DFT results

Compound, Symmetry, Theory, Remark, Calculated onset above band gap [eV], Onset of direct absorption at 10 per μm [eV], Direct absorption at 589 nm [per μm], Efficiency of an ideal solar cell 0.5 μm thick by direct absorption [%]
rhombohedral U₃CrRb₂O₁₂, No. 166, r2SCAN+U shifted to the HSE06 gap, -, 0.09, 2.33, 0.00, 18.2
hexagonal Ca₃Sr₃As₄P₂, No. 189, r2SCAN+rVV10 shifted to the HSE06 gap, -, 1.22, 2.47, 2.2, 6.7
monoclinic AuSrSbTe₃, No. 11, r2SCAN+rVV10 shifted to the HSE06 gap, -, 0.53, 1.74, 27, 19.6
tetragonal BiLaLiH, No. 129, r2SCAN shifted to the HSE06 gap+SOC, -, 0.48, 1.08, 41, 0.8
monoclinic Hg₃Rb₂Te₂, No. 12, r2SCAN shifted to the HSE06 gap+SOC, -, 0.16, 1.44, 27, 12.7
PmSm4N5, I4, r2SCAN shifted to the HSE06 gap, 4f levels left out, 0.21, 0.99, 24, 18.2
Ba2YNpS6, P21/c, r2SCAN+rVV10 shifted to the HSE06 gap, -, 0.07, 2.30, 1.8, 24.9
monoclinic HgAgS, No. 12, r2SCAN+rVV10 shifted to the HSE06 gap, -, 0.20, 2.56, 2.1, 20.6
CsTlHgS2, P2/c, r2SCAN+rVV10 shifted to the HSE06 gap, -, 0.38, 2.97, 0.22, 14.1
PbBi2S4, Pnma, r2SCAN shifted to the HSE06 gap+SOC, -, 0.22, 1.70, 24, 26.6
monoclinic Bi₂In₂Cs₂O, No. 12, r2SCAN shifted to the HSE06 gap+SOC, -, 0.00, 1.63, 38, 10.3
monoclinic AuCa₂P, No. 11, r2SCAN shifted to the HSE06 gap, -, 0.50, 1.82, 28, 18.1
monoclinic CrLaO₄Br, No. 12, r2SCAN shifted to the HSE06 gap, -, 0.85, 2.82, 0.47, 12.1
C14H12Ag2N8S2, Aea2, r2SCAN+rVV10 shifted to the HSE06 gap, -, 0.74, 3.49, 0.00, 3.4
orthorhombic Sc₂CaSiN₄, No. 63, r2SCAN shifted to the HSE06 gap, -, 0.58, 3.66, 0.00, 5.7
hexagonal Mo₃Ca₂O₈, No. 186, r2SCAN+U shifted to the HSE06 gap, -, 0.03, 3.94, 0.17, 18.8
monoclinic PdAg₂Tl₂O₆, No. 12, r2SCAN shifted to the HSE06 gap, -, 0.97, 2.83, 0.22, 11.7
monoclinic CrMn₂O₅, No. 13, r2SCAN+U shifted to the HSE06 gap, -, 0.13, 2.09, 11, 23.7
tetragonal CoRa₃O₅, No. 140, r2SCAN+U shifted to the HSE06 gap, -, 0.26, 3.19, 0.22, 15.6
monoclinic CrCoTlSe₃, No. 11, r2SCAN shifted to the HSE06 gap, -, 0.31, 1.61, 21, 22.9
triclinic PdRbHBr₆, No. 2, r2SCAN+rVV10 shifted to the HSE06 gap, -, 0.13, 1.54, 41, 28.6
WMoSe3S, P3m1, r2SCAN+rVV10 shifted to the HSE06 gap, -, 1.08, 2.09, 11, 7.0
trigonal Pd₂CsTe₃, No. 164, r2SCAN+rVV10 shifted to the HSE06 gap, -, 0.26, 1.05, 40, 20.4
NaAcOsO6, P312, r2SCAN shifted to the HSE06 gap, -, 0.21, 2.67, 0.00, 13.3